Computed values

Measurements on NiSi (Pnma) find a density of 5.93 g/cm³. At the r2SCAN level, B20 NiSi [P213] shows a unit cell dimension a of 4.464 Å, a mass density of 6.478 g/cm³, an average nearest-neighbour interatomic distance of 2.333 Å and a shortest interatomic contact of 2.333 Å. According to HSE06, Ho2Lu4O9 [Cm] (remark: 4f levels left out) has a calculated minimum direct band gap of 5.60 eV. According to r2SCAN, V3OsBe3 [P6mm] has a maximum local magnetic moment of 1.00 μB, a volume magnetization μ0M of 0.25 T and a magnitude of the spin polarisation P at the Fermi energy of 23 %. According to r2SCAN+rVV10, anticotunnite Na2S has a total magnetic moment per atom of 0.00 μ_B/atom. According to HSE06, CsHSO4·H2O [P1] has a calculated minimum direct band gap of 7.26 eV. Measurements on VO (NaCl structure, Fm-3m) find a density of 5.6 g/cm³ (about 15% Schottky vacancies, pyknometry). According to HSE06+D3, VO [P63/mmc] has a calculated minimum direct band gap of 3.55 eV and a mass density of 5.89 g/cm³. At the PBEsol level, GaHf2GeTe2 [P-4m2] shows a smallest principal value of the phonon-limited resistivity tensor at 300 K of 13.87 uOhm cm, a ratio of the largest to the smallest principal resistivity of 4.68, a phonon-limited electrical resistivity at 77 K from the Ziman formula of 2.95 uOhm cm, a phonon-limited (1/ρ)(dρ/dT) at T = 300 K of 0.36 % per K, a τ_Drude(300 K) of 19.3 fs and a ħω_p (PBEsol) of 3.67 eV. According to r2SCAN, AgSn3 [I4/mmm] has a V/N of 24.7 Å3/atom. At the r2SCAN level, rock-salt AsSn (+1% axial strain in the [001] direction) shows an electronic DOS in a window of about ±0.2 eV centered on the Fermi energy of 0.307 states/eV per atom, a Fermi-surface average of vF of 15.14 10⁵ m/s, an isotropically averaged Drude plasma energy of 8.768 eV, a ħω_p,ab of 8.810 eV, a bare c-axis plasma frequency ωp,c of 8.684 eV and a ⟨ρλ⟩ (orientational average) of 9.627 10⁻¹⁶ Ω m². According to r2SCAN+rVV10, LuS3 [Cmcm] has a V/N of 18.7 Å3/atom. According to r2SCAN+rVV10, Cu2S [Fm-3m] has a total magnetic moment per atom of 0.00 μ_B/atom. According to PBEsol, rock-salt ScP [Fm-3m] (remark: doubtful) has a λep of 0.118.